First-principles data

## In₂LiNaTe₄ [I-4, tetragonal]
r2SCAN+rVV10 results
energy separation between the two highest valence bands: 0.08 eV

## phosgenite-type Pb₂CO₃Br₂
r2SCAN results
energy separation between the two highest valence bands: 0.00 eV

## GeBr₂ [P2₁/c, monoclinic]
r2SCAN+rVV10 results
energy separation between the two highest valence bands: 0.00 eV

## Cs3Pb2I3Br4 [Immm]
r2SCAN+rVV10 results
energy separation between the two highest valence bands: 0.19 eV